Simulation summary

According to r2SCAN, V$_{4}$CrRu (space group Cmmm) has a V 3d projected DOS at the Fermi level (states/eV per V atom) of 0.42, a Cr 3d projected DOS at the Fermi level (states/eV per Cr atom) of 0.31 and a Ru 4d projected DOS at the Fermi level (states/eV per Ru atom) of 0.13. At the r2SCAN level, HfBeSi (space group P6$_{3}$/mmc) shows a Hf 5d projected DOS at the Fermi level (states/eV per Hf atom) of 0.24 and a Si 3p projected DOS at the Fermi level (states/eV per Si atom) of 0.039. At the r2SCAN level, LiCaPt$_{2}$Si$_{2}$ (space group P$\bar{3}$m1) shows a Ca 3d projected DOS at the Fermi level (states/eV per Ca atom) of 0.28, a Pt 5d projected DOS at the Fermi level (states/eV per Pt atom) of 0.25 and a Si 3p projected DOS at the Fermi level (states/eV per Si atom) of 0.49. According to r2SCAN, MnFe$_{3}$As$_{4}$ (space group Pm) has a Mn 3d projected DOS at the Fermi level (states/eV per Mn atom) of 0.49, a Fe 3d projected DOS at the Fermi level (states/eV per Fe atom) of 0.39, an As 4s projected DOS at the Fermi level (states/eV per As atom) of 0.014 and an As 4p projected DOS at the Fermi level (states/eV per As atom) of 0.12. At the r2SCAN level, Bi$_{3}$Pt$_{3}$O$_{11}$ (space group Pn$\bar{3}$) shows a Bi 6s projected DOS at the Fermi level (states/eV per Bi atom) of 0.14, a Bi 6p projected DOS at the Fermi level (states/eV per Bi atom) of 0.038, a Pt 5d projected DOS at the Fermi level (states/eV per Pt atom) of 0.63 and an O 2p projected DOS at the Fermi level (states/eV per O atom) of 0.31. According to r2SCAN, Pd3AuZn6 (space group P21/m) has a Pd 4d projected DOS at the Fermi level (states/eV per Pd atom) of 0.20, an Au 5d projected DOS at the Fermi level (states/eV per Au atom) of 0.080 and a Zn 3d projected DOS at the Fermi level (states/eV per Zn atom) of 0.006. According to r2SCAN, Ba$_{2}$AgSn$_{6}$ (space group P$\bar{3}$m1) has a Ba 5d projected DOS at the Fermi level (states/eV per Ba atom) of 0.30, an Ag 4d projected DOS at the Fermi level (states/eV per Ag atom) of 0.058, a Sn 5s projected DOS at the Fermi level (states/eV per Sn atom) of 0.057 and a Sn 5p projected DOS at the Fermi level (states/eV per Sn atom) of 0.40. According to r2SCAN, CuAuSb$_{3}$ (space group P$\bar{6}$c2) has a Cu 3d projected DOS at the Fermi level (states/eV per Cu atom) of 0.10, an Au 5d projected DOS at the Fermi level (states/eV per Au atom) of 0.091, a Sb 5s projected DOS at the Fermi level (states/eV per Sb atom) of 0.046 and a Sb 5p projected DOS at the Fermi level (states/eV per Sb atom) of 0.50.